## TiSi(001)/Re(0001) stack
r²SCAN+rVV10 results
work of separation: 4.22 J/m²
shortest distance across: 2.42 Å
contact potential: -1.14 eV

## LaCoNiAs<sub>2</sub> (P4/nmm)
r²SCAN results
plasma energy: 3.9 eV
root mean square Fermi speed: 0.44 ×10⁶ m/s
states of both spins at Fermi level: 0.49 per eV per atom
electron phonon coupling lambda: 0.46
transport electron phonon coupling: 0.52
phonon energy below which half of the transport coupling lies: 11 meV

## Ba<sub>3</sub>SrIr<sub>2</sub>O<sub>9</sub> (P-3m1)
r²SCAN results
states at Fermi level with spin-orbit coupling: 0.20 per eV per atom

## Tm<sub>3</sub>Os (Pnma)
r²SCAN results
elastic constant (C11): 118 GPa
elastic constant (C12): 57.0 GPa
elastic constant (C13): 62.5 GPa
elastic constant (C22): 121 GPa
elastic constant (C23): 45.7 GPa
elastic constant (C33): 109 GPa

## Ti<sub>2</sub>ZnN MAX phase, uniaxial strain ε = -1.2% along [1-100]
r²SCAN results
lattice constant c: 13.36 Å
density: 5.628 g/cm³
mean distance to the nearest neighbour: 2.241 Å
shortest distance from N to its first shell of neighbours: 2.054 Å
longest distance from N to its first shell of neighbours: 2.068 Å
mean transverse strain: 0.254 %

## Tl<sub>2</sub>Mn<sub>2</sub>Cl<sub>7</sub> (C2/m)
r²SCAN+U+rVV10 results
electron density of states mass: 10 m_e
effective density of conduction states at 300 K: 8.3e+20 per cm³
distance to the next conduction band of its spin: 2.89 eV
hole mass: 1.7 m_e
hole density of states mass: 1.7 m_e
effective density of valence states at 300 K: 5.6e+19 per cm³

## F-43m AlP(110) on Pnma SnS(100)
r²SCAN+rVV10 with HSE06 band edges results
valence offset (film less substrate): -0.478 eV
conduction offset (film less substrate): 0.558 eV

## CoScVS4 (Cm)
r²SCAN+rVV10 results
largest atomic moment: 2.17 μB
magnetisation: 0.00 T
lead of parallel spins over the best other order: -43 meV per magnetic atom